{"formula": "C₆H₆", "sg": "Pbca, No. 61", "xc": "rVV10", "cell volume [Å³]": 446.8, "number of atoms in the cell": 48}
{"formula": "InAl₃P₂As₂", "sg": "Fmm2, No. 42", "xc": "GFN1-xTB (tight binding)", "volume of the unit cell [Å³]": 1439, "number of formula units Z": 8}
{"formula": "SiGe", "sg": "P3m1, No. 156", "xc": "GFN1-xTB (tight binding)", "volume of the conventional unit cell [Å³]": 138.2, "number of formula units Z": 3}
{"formula": "NiGa", "sg": "P6/mmm", "xc": "r²SCAN", "unit cell volume [Å³]": 83.22, "number of formula units Z": 3}
{"formula": "HfTa₂WC₄", "sg": "Cm, No. 8", "xc": "r²SCAN", "cell volume (Z = 2) [Å³]": 179.0}
{"formula": "CdZn₄S₄Te", "sg": "R3m, No. 160", "xc": "PET-MAD-S 1.6+D3(BJ) (machine-learned potential)", "unit cell volume (hexagonal axes) [Å³]": 660.4, "number of formula units Z": 3, "volume per atom [Å³]": 22.01}
{"formula": "CoAgSnGe₂", "sg": "P4̄2₁m, No. 113", "xc": "r²SCAN", "unit-cell volume (20 atoms) [Å³]": 348.6}
{"formula": "NbO₂", "sg": "Fm3̄m, No. 225", "xc": "MACE-MPA-0 (machine-learned potential)", "unit cell volume (12 atoms) [Å³]": 129.1}